First-principles data

Task: estimate the r2SCAN result for La₇InNb₂₄O₇₂ (space group Cm, no. 8).
Answer: volume of the conventional unit cell (208 atoms) 2895 Å³

Task: estimate the PBEsol result for Ca₂CrO₂Cl₂ (space group I4/mmm, no. 139) (remark: not the ground state).
Answer: volume of the conventional unit cell 225.2 Å³, number of atoms in the cell 14 and volume per atom 16.09 Å³

Q: What does vdW-DF3-opt2 give for TaNb₃Ru₂ (space group Amm2, no. 38)?
A: The volume of the conventional unit cell is 196.7 Å³, the number of atoms in the cell is 12 and the volume per atom is 16.39 Å³.

Task: estimate the PBEsol result for LiSr₂AgP₂ (space group P6̄m2, no. 187).
Answer: volume of the conventional unit cell 132.5 Å³, number of atoms in the cell 6 and volume per atom 22.08 Å³

Task: estimate the r2SCAN result for LiBa₃Ta₂O₅(BO₃)₂F (space group Amm2, no. 38).
Answer: volume of the conventional unit cell 543.2 Å³, number of atoms in the cell 40 and volume per atom 13.58 Å³

Q: What does HISS give for Pt₂Al (space group Fm3̄m, no. 225)?
A: The volume of the conventional unit cell (12 atoms) is 189.9 Å³ and the volume per atom is 15.83 Å³.

Q: What does r²SCAN+U give for cubic perovskite SrVO₃?
A: The volume of the conventional unit cell (Z = 1) is 56.80 Å³ and the volume per atom is 11.36 Å³.

Task: estimate the PBE+U result for CaMn₃Sn₄O₁₂ (space group Im3̄, no. 204).
Answer: volume of the conventional unit cell 495.2 Å³ and number of formula units Z 2

Q: What does PET-OMat-S+D3(BJ) (machine-learned potential) give for BiSbTe₂I₂ (space group Pm, no. 6)?
A: The volume of the conventional unit cell is 218.0 Å³, the number of formula units Z is 1 and the volume per atom is 36.33 Å³.

Task: estimate the SCAN+rVV10 result for TiSiC₂ (space group R3m, no. 160).
Answer: volume of the conventional unit cell (hexagonal axes) 279.4 Å³ and number of atoms in the cell 24

Q: What does PBEsol give for Sc₂AlIn₃Se₆ (space group Cm, no. 8)?
A: The volume of the conventional unit cell is 572.6 Å³ and the number of formula units Z is 2.

Q: What does r2SCAN give for MgCu₃O₄ (space group P3m1, no. 156)?
A: The volume of the conventional unit cell is 91.02 Å³ and the number of atoms in the cell is 8.

Task: estimate the MACE-MPA-0 (machine-learned potential) result for AgCrTe₂ (space group Cm, no. 8) (remark: not the ground state).
Answer: volume of the conventional unit cell 214.0 Å³ and number of formula units Z 2

Task: estimate the r2SCAN result for CaHfN₂ (space group R3̄m, no. 166).
Answer: volume of the conventional unit cell (hexagonal axes) 155.6 Å³ and number of formula units Z 3

Q: What does r2SCAN give for PdZnIn₄ (space group P4/mmm, no. 123)?
A: The volume of the conventional unit cell is 134.1 Å³ and the number of formula units Z is 1.

Task: estimate the r²SCAN+U+rVV10 result for Rb₂CuHgCl₆ (space group I4/mmm, no. 139).
Answer: volume of the conventional unit cell (Z = 2) 535.2 Å³